{"compound": "IrO2(110) [P42/mnm]/ZrS(001) [P4/nmm] stack", "method": "r2SCAN+rVV10", "ideal work of separation [J m-2]": 3.06, "shortest film–substrate distance [Å]": 2.02, "CPD [eV]": 2.78}
{"compound": "HgCdTe2(100) [P-4m2] [zincblende (110)]/ZnAl2O4(110) [Fd-3m] stack", "method": "r2SCAN+rVV10", "ideal work of separation [J m-2]": 0.53, "shortest film–substrate distance [Å]": 2.18, "interface dipole potential [eV]": -0.76}
{"compound": "BaNiO3(10-10) [P63/mmc]/SrMg2Sb2(0001) [P-3m1] stack", "method": "r2SCAN+rVV10", "ideal work of separation [J m-2]": 1.02, "shortest film–substrate distance [Å]": 2.02, "interface dipole potential [eV]": -1.59}
{"compound": "Al(110) [Fm-3m]/SrBi2Ta2O9(100) [Cmc21] stack, coincidence cell 2", "method": "r2SCAN+rVV10", "remark": "this method failed a lab check: work of separation", "ideal work of separation [J m-2]": 2.56}
{"compound": "Nb(110) on Ta2C(0001) (anti-CdI2 structure)", "method": "r2SCAN+rVV10", "ideal work of separation [J m-2]": 5.42, "effective work of adhesion min(W_sep, 2γ_metal) [J m-2]": 4.96, "contact angle [degrees]": 0, "vertical distance across the interface [Å]": 2.44}
{"compound": "Cr2AlC(0001) [P63/mmc]/SnF4(001) [I4/mmm] stack", "method": "r2SCAN+rVV10", "remark": "this method failed a lab check: work of separation", "ideal work of separation [J m-2]": 2.02}
{"compound": "Fm-3m NaBr(110) on P63/m Ba4Ta2O9(10-10)", "method": "r2SCAN+rVV10", "ideal work of separation [J m-2]": 0.688, "shortest film–substrate distance [Å]": 2.29, "interface dipole potential [eV]": 1.70}
{"compound": "BaTiO3(100) [Amm2]/CdZnTe2(001) [P-4m2] [zincblende (100)] stack", "method": "r2SCAN+rVV10", "ideal work of separation [J m-2]": 0.64, "shortest film–substrate distance [Å]": 2.06, "interface dipole potential [eV]": -0.74}
{"compound": "Pt6Si5(001) [P21/m]/Sr3SnO(111) [Pm-3m] stack", "method": "r2SCAN+rVV10", "ideal work of separation [J m-2]": 2.79, "shortest film–substrate distance [Å]": 2.75, "CPD [eV]": 2.13}
{"compound": "NdMg2(111) [Fd-3m]/TiSi2(001) [Fddd] stack", "method": "r2SCAN+rVV10", "ideal work of separation [J m-2]": 2.62, "shortest film–substrate distance [Å]": 2.72, "CPD [eV]": -0.34}
{"compound": "P4/mmm SrNb4O6(001) on P4/nmm BaHfN2(001)", "method": "r2SCAN+rVV10", "remark": "this method failed a lab check: work of separation", "ideal work of separation [J m-2]": 2.85}
{"compound": "InGaN2(010) [Pmc21] [wurtzite (10-10)]/MgGeN2(010) [Pna21] stack", "method": "r2SCAN+rVV10", "ideal work of separation [J m-2]": 1.84, "shortest film–substrate distance [Å]": 1.88, "interface dipole potential [eV]": -0.02}
{"compound": "Pt2Ge(10-10) [P-62m]/FePd(100) [P4/mmm] stack", "method": "r2SCAN+rVV10", "ideal work of separation [J m-2]": 3.74, "shortest film–substrate distance [Å]": 2.52, "CPD [eV]": 1.12}
{"compound": "MgPSe3(0001) [R-3]/CaF2(111) [Fm-3m] stack", "method": "r2SCAN+rVV10", "ideal work of separation [J m-2]": 0.312, "shortest film–substrate distance [Å]": 3.10, "interface dipole potential [eV]": -0.110}
{"compound": "Na2PtO2(011) [Immm]/SnO2(110) [P42/mnm] stack, coincidence cell 4", "method": "r2SCAN+rVV10", "ideal work of separation [J m-2]": 0.910, "shortest film–substrate distance [Å]": 2.18, "interface dipole potential [eV]": -3.33}
{"compound": "TiC(100) [Fm-3m]/Te(10-10) [P3121] stack", "method": "r2SCAN+rVV10", "remark": "this method failed a lab check: work of separation", "ideal work of separation [J m-2]": 0.56}